{"compound": "K2LiMnH6", "space_group": "P-3m1", "method": "DFT (PBEsol)", "formation energy from the elements [eV per atom]": -0.23}
{"compound": "RuPdGaAl", "space_group": "F-43m", "method": "DFT (PBEsol)", "formation energy from the elements [eV per atom]": -0.63}
{"compound": "Be3N2", "space_group": "R-3c", "method": "DFT (r2SCAN)", "formation energy from the elements [eV per atom]": -0.99, "observed": "Be3N2 (Ia-3): formation enthalpy -589.9 kJ/mol (298 K)"}
{"compound": "Cu4TiTe3S", "space_group": "Cm", "method": "DFT (r2SCAN)", "formation energy from the elements [eV per atom]": -0.44}
{"compound": "Y8CoAl3", "space_group": "P63mc", "method": "DFT (r2SCAN)", "formation energy from the elements [eV per atom]": -0.30}
{"compound": "Li4Y3ThS8", "space_group": "R-3m", "method": "DFT (r2SCAN)", "formation energy from the elements [eV per atom]": -2.05}
{"compound": "double perovskite Cs2NaDyCl6", "method": "r2SCAN+rVV10", "formation energy from the elements [eV per atom]": -2.54}
{"compound": "Mo2CuNi", "space_group": "Pmm2", "method": "optB86b-vdW", "formation energy from the elements [eV per atom]": 0.11}
{"compound": "NaScSi2O6", "space_group": "C2/c", "method": "DFT (PBEsol)", "formation energy from the elements [eV per atom]": -2.97}
{"compound": "AlVO4", "space_group": "Cmm2", "method": "r2SCAN+U", "formation energy from the elements [eV per atom]": -2.74}
{"compound": "YSc2Mg8", "space_group": "C2/m", "method": "DFT (r2SCAN)", "formation energy from the elements [eV per atom]": -0.01}
{"compound": "CdCoSe2", "space_group": "P-4m2", "method": "RPA@PBEsol", "remark": "not the ground state; doubtful: it includes the strain energy of another functional's geometry", "formation energy from the elements [eV per atom]": -0.16}